Calculations on VAgCl3 (No. 148) with r2SCAN+U yield a crystal density of 3.96 g/cm^3.

Calculations on POI3 (Pnma) with PBE+D3 yield a crystal density of 4.21 g/cm^3.

Calculations on SnHgCa2 (No. 225) with r²SCAN yield a crystal density of 5.94 g/cm^3, an energy above the lowest-energy combination of other phases of -42 meV atom⁻¹ and an atomization energy per atom of 2.70 eV atom⁻¹.

With GGA-PBE, we obtain for ScRbO2 (No. 166) a crystal density of 4.50 g/cm^3, an energy above the lowest-energy combination of other phases of -5 meV atom⁻¹ and an atomization energy per atom of 5.43 eV atom⁻¹.

Calculations on potassium tetrathioantimonate (K3SbS4) (No. 160) with r²SCAN yield a crystal density of 2.62 g/cm^3 and an atomization energy per atom of 3.18 eV atom⁻¹.

With r²SCAN, we obtain for Zr4Hf5C (No. 164) a crystal density of 10.00 g/cm^3, an atomization energy per atom of 6.38 eV atom⁻¹ and a density of states at the Fermi level of 1.14 per eV per atom.

With r²SCAN, we obtain for Pt4K2B (No. 139) a crystal density of 8.92 g/cm^3, an atomization energy per atom of 4.65 eV atom⁻¹ and a density of states at the Fermi level of 0.26 per eV per atom.

Calculations on Hg4ZrCl5 (Amm2) with r2SCAN+D4 yield a crystal density of 5.80 g/cm^3 and a density of states at the Fermi level of 0.078 per eV per atom.

Calculations on tetradymite (Bi2Te2S) with r2SCAN+rVV10 yield a crystal density of 7.33 g/cm^3, an energy above the lowest-energy combination of other phases of -11 meV atom⁻¹ and an atomization energy per atom of 2.98 eV atom⁻¹. Experiment gives it a density of 7.3 g/cm³ (tetradymite, natural mineral).

With r²SCAN, we obtain for BeIr4Zr (No. 123) a crystal density of 17.28 g/cm^3, an energy above the lowest-energy combination of other phases of 19 meV atom⁻¹, an atomization energy per atom of 7.04 eV atom⁻¹ and a density of states at the Fermi level of 0.55 per eV per atom.

With r2SCAN+rVV10, we obtain for CdCa2Sb2 (No. 36) a crystal density of 4.95 g/cm^3, an energy above the lowest-energy combination of other phases of -35 meV atom⁻¹ and an atomization energy per atom of 3.23 eV atom⁻¹.

Calculations on NiIrZnGa (R-3m) with r²SCAN yield a crystal density of 12.42 g/cm^3, an energy above the lowest-energy combination of other phases of 7 meV atom⁻¹, an atomization energy per atom of 4.38 eV atom⁻¹ and a density of states at the Fermi level of 0.45 per eV per atom.

Calculations on Cu2TlBr3 (No. 63) with r²SCAN yield a crystal density of 5.80 g/cm^3 and an atomization energy per atom of 2.87 eV atom⁻¹.

With r²SCAN, we obtain for KNaI2O6 (No. 146) a crystal density of 4.02 g/cm^3, an energy above the lowest-energy combination of other phases of 18 meV atom⁻¹ and an atomization energy per atom of 3.11 eV atom⁻¹.

With r2SCAN+D4, we obtain for Ti5Te6 (No. 12) a crystal density of 6.22 g/cm^3, an energy above the lowest-energy combination of other phases of 63 meV atom⁻¹ and a density of states at the Fermi level of 0.47 per eV per atom.

With r²SCAN, we obtain for Cu6HfY5Si6 (No. 162) a crystal density of 6.00 g/cm^3, an energy above the lowest-energy combination of other phases of 36 meV atom⁻¹, an atomization energy per atom of 5.04 eV atom⁻¹ and a density of states at the Fermi level of 0.59 per eV per atom.